Simulation summary

## monoclinic RuCo2Ni in Cm, No. 8
GGA-PBEsol results
min. Ru–1NN distance: 2.494 Å
longest center-to-vertex distance in the Ru coordination polyhedron: 2.541 Å